We ran HSE06 on barium titanium sulfide (space group Pm-3m) and found that its volume of the unit cell is 110.4 Å³ and its number of formula units Z is 1. When YAu2Al (space group P63/mmc) is calculated with PBE, the volume of the unit cell (8 atoms) is 163.5 Å³ and the volume per atom is 20.44 Å³. We ran LAK on zinc tungstate (space group P2/c) and found that its volume of the unit cell (12 atoms) is 134.8 Å³ and its volume per atom is 11.23 Å³. When Nb8In (space group I4/mmm) is calculated with HSE06, the volume of the unit cell is 329.4 Å³ and the number of atoms in the cell is 18. When K2PdO2 (space group Cmc2_1) is calculated with r2SCAN, the volume of the unit cell is 330.2 Å³, the number of atoms in the cell is 20 and the volume per atom is 16.51 Å³. When scandium triiodide (space group P6_3/m) is calculated with HISS, the volume of the unit cell is 371.7 Å³ and the number of formula units Z is 2. We ran PBEsol on Rb2NiBrCl2I (space group Amm2) and found that its volume of the unit cell is 476.0 Å³, its number of atoms in the cell is 14 and its volume per atom is 34.00 Å³. We ran LDA on MgCuPI (space group R3m) and found that its volume of the unit cell (hexagonal axes) is 262.5 Å³, its number of formula units Z is 3 and its volume per atom is 21.88 Å³. When KNa2SbO4 (space group I-42m) is calculated with SevenNet-0+D3(BJ) (machine-learned potential), the volume of the unit cell (16 atoms) is 261.9 Å³ and the volume per atom is 16.37 Å³. We ran r2SCAN on TiWB2 (space group Amm2) and found that its volume of the unit cell (Z = 2) is 81.92 Å³. We ran HSE06 on Al5N2P2As (space group R3m) and found that its volume of the unit cell (hexagonal axes, Z = 3) is 495.4 Å³. When GeOF2 (space group C2/m) is calculated with r²SCAN+rVV10, the volume of the unit cell is 207.2 Å³ and the number of formula units Z is 4. When Y2PtSi (space group Amm2) is calculated with PET-OMAD-S (machine-learned potential), the volume of the unit cell is 173.7 Å³ and the number of formula units Z is 2. When Mn5Al2Si3 (space group P2_1) is calculated with r2SCAN, the volume of the unit cell is 507.2 Å³, the number of atoms in the cell is 40 and the volume per atom is 12.68 Å³. When Zr2VI6 (space group R-3m) is calculated with r²SCAN+rVV10, the volume of the unit cell (hexagonal axes) is 840.8 Å³ and the number of formula units Z is 3. When LuHf2Pt3Sn2Bi (space group Imm2) is calculated with r2SCAN, the volume of the unit cell (Z = 2) is 399.8 Å³. We ran r2SCAN on BaNi8As4 (space group I4/m) and found that its volume of the unit cell is 384.8 Å³ and its number of atoms in the cell is 26. When Hf2Ti2In (space group Pmmm) is calculated with PET-OMAD-S (machine-learned potential), the volume of the unit cell (10 atoms) is 195.3 Å³. When SrAl2B2Se7 (space group R32) is calculated with PBEsol, the volume of the unit cell (hexagonal axes, Z = 3) is 1103 Å³ and the volume per atom is 30.63 Å³. When CdPt (space group P-6m2) is calculated with PBE, the volume of the unit cell (2 atoms) is 35.20 Å³. When Ga7InP8 (space group P3m1) is calculated with GFN1-xTB (tight binding), the volume of the unit cell (16 atoms) is 364.7 Å³. When CaCdNb4O12 (space group C2/m) is calculated with HSE06, the volume of the unit cell (Z = 2) is 469.0 Å³. We ran r2SCAN on MnRhPdCu (space group Pma2) and found that its volume of the unit cell (8 atoms) is 109.0 Å³. We ran PBE on KLaHf2O6 (space group Imm2) and found that its volume of the unit cell is 279.9 Å³ and its number of atoms in the cell is 20.